ZnF2 [I-42d, no. 122] by DFT-PBE => volume of the unit cell 295.3 Å³, number of formula units Z 4, volume per atom 24.61 Å³
Ga3BaSbO5 [P-1, no. 2] by DFT-r2SCAN => volume of the unit cell (80 atoms) 1262 Å³
C8H5CuN2O2 [P21/c] by r2SCAN+rVV10 => volume of the unit cell 670.3 Å³, number of atoms in the cell 72
GaLaOSe2 [Aem2, no. 39] by DFT-HSE06 => volume of the unit cell 433.3 Å³, number of formula units Z 4
ReTaO6 [P1, no. 1] by r2SCAN+rVV10 => volume of the unit cell (16 atoms) 222.4 Å³
PbBaLi2 [Pmmn, no. 59] by r2SCAN+rVV10 => volume of the unit cell 229.4 Å³, number of formula units Z 2
C10H19Cl2N5O2 [P-1, no. 2] by r2SCAN+rVV10 => volume of the unit cell 687.8 Å³, number of atoms in the cell 76
B1 ZnO by DFT (LDA) => volume of the unit cell 75.06 Å³, number of formula units Z 4
Ga5InPSb5 [P3m1, no. 156] by DFT-r2SCAN => volume of the unit cell (12 atoms) 340.6 Å³, volume per atom 28.38 Å³
Ba2SrTi3O9 [Cmmm] by DFT-PBEsol => volume of the unit cell (30 atoms) 368.9 Å³
Rh3LuB2 [P6/mmm, no. 191] by DFT-r2SCAN => volume of the unit cell 77.16 Å³, number of formula units Z 1
TaWCo6 [P-6m2] by DFT-r2SCAN => volume of the unit cell (Z = 1) 93.92 Å³
Ag4Au4Ga2Sb [C2/m] by DFT-HSE06 => volume of the unit cell 400.2 Å³, number of formula units Z 2, volume per atom 18.19 Å³
SrHg4As2 [R-3m, no. 166] by DFT-r2SCAN => volume of the unit cell (hexagonal axes) 536.3 Å³, number of formula units Z 3
InCrF6 [R-3] by DFT-HSE06 => volume of the unit cell (hexagonal axes, Z = 3) 339.1 Å³, volume per atom 14.13 Å³
Ni4Fe2GeSi [P4/mmm, no. 123] by DFT (LDA) => volume of the unit cell 84.99 Å³, number of formula units Z 1, volume per atom 10.62 Å³
Hf2TlS4 [Pnma, no. 62] by DFT-r2SCAN => volume of the unit cell (28 atoms) 614.9 Å³, volume per atom 21.96 Å³
PtZrSi [Pnma, no. 62] by optB88-vdW => volume of the unit cell 201.2 Å³, number of formula units Z 4
Sn2Cu2Rb3Cs [Pm, no. 6] by DFT-r2SCAN => volume of the unit cell (8 atoms) 317.6 Å³
SnPb2SiP4 [I-4, no. 82] by rVV10+U => volume of the unit cell 413.7 Å³, number of formula units Z 2
Au3Na2RbTe3 [R-3c, no. 167] by DFT-r2SCAN => volume of the unit cell (hexagonal axes) 1709 Å³, number of atoms in the cell 54, volume per atom 31.65 Å³
AlIn2P3 [I-4m2, no. 119] by PET-OMat-S (machine-learned potential) => volume of the unit cell 292.5 Å³, number of atoms in the cell 12, volume per atom 24.37 Å³
HfIn2Cl6 [P2_1/c, no. 14] by r2SCAN+rVV10 => volume of the unit cell (18 atoms) 488.7 Å³
AlCuBr4 [P-42c, no. 112] by DFT-r2SCAN => volume of the unit cell 352.2 Å³, number of formula units Z 2
InGaSeTe [P-3m1] by MACE-MPA-0+D3(BJ) (machine-learned potential) => volume of the unit cell 236.9 Å³, number of formula units Z 2
Rh2PdNi3Ca6 [Immm, no. 71] by DFT (LDA) => volume of the unit cell 432.9 Å³, number of atoms in the cell 24
BaAl4 [I4/mmm] by DFT-PBEsol => volume of the unit cell (10 atoms) 230.6 Å³
Ta4EuC3N2 [R-3m, no. 166] by DFT-r2SCAN => volume of the unit cell (hexagonal axes, 30 atoms) 352.5 Å³
L12 Cu3Pd by DFT-HSE06 => volume of the unit cell 51.22 Å³, number of atoms in the cell 4
CuAl [P-6m2, no. 187] by PET-OMat-S (machine-learned potential) => volume of the unit cell (Z = 1) 27.07 Å³
Hf4Ru7As6 [Im-3m] by DFT-PBEsol => volume of the unit cell (Z = 2) 523.6 Å³
Al3Cu2Rh [P-3m1, no. 164] by optB86b-vdW => volume of the unit cell (Z = 1) 79.38 Å³